First-principles data

| crystal | symmetry | theory | result |
|---|---|---|---|
| Th2IrBr2 | R-3m | r2SCAN+rVV10 | Th-site field-gradient asymmetry parameter 0.00; Br-site field-gradient asymmetry parameter 0.00 |
| Ni<sub>6</sub>AlGe | P4/mmm | r²SCAN | plasma energy ħω_p 4.51 eV; rms electron group velocity at E<sub>F</sub> 3.75 ×10⁵ m/s; product of resistivity and mean free path 9.82 ×10⁻¹⁶ Ω m²; plasma frequency along the direction where it is lowest 3.74 eV; max. plasma freq. 5.75 eV; product of resistivity and electron mean free path along the most favourable axis 6.30 ×10⁻¹⁶ Ω m² |
| Y<sub>5</sub>Sn<sub>2</sub>Ge<sub>2</sub> | Cmce | r²SCAN | average imaginary part of the interband relative permittivity (800–2500 nm) 23 |
| Fe<sub>3</sub>Sn | Pm-3m | r²SCAN | colour parameter L* 83; CIELAB a* 0.00; CIELAB b* 13; CIELAB chroma C* 13 |